| formula | space group | functional | result |
|---|---|---|---|
| La2GeI2 | P3m1 | r2SCAN+rVV10 | interlayer sliding barrier 1.17 meV/Å^2 |
| ZrThTe6 | Pm | r2SCAN+rVV10 | interlayer sliding barrier 2.99 meV/Å^2; interlayer slip barrier (harder-to-shear interface if there are two) 2.99 meV/Å^2 |
| UO2F2 | R-3m | r2SCAN+D4 | interlayer sliding barrier 2.76 meV/Å^2; interlayer slip barrier (harder-to-shear interface if there are two) 2.76 meV/Å^2 |
| 4Hc-tantalum diselenide | P6_3mc | optB86b-vdW | interlayer sliding barrier 1.62 meV/Å^2; interlayer slip barrier (harder-to-shear interface if there are two) 2.58 meV/Å^2 |
| germanium selenide | Pmn2_1 | r2SCAN+D4 | interlayer sliding barrier 1.12 meV/Å^2 |
| K4TeI2 | P-3m1 | r2SCAN+rVV10 | interlayer sliding barrier 9.07 meV/Å^2; interlayer slip barrier (harder-to-shear interface if there are two) 9.07 meV/Å^2 |
| zirconium monochloride | R-3m | r2SCAN+rVV10 | interlayer sliding barrier 1.06 meV/Å^2 |
| TaTeSe | R3m | optB86b-vdW | interlayer sliding barrier 2.22 meV/Å^2; interlayer slip barrier (harder-to-shear interface if there are two) 2.22 meV/Å^2 |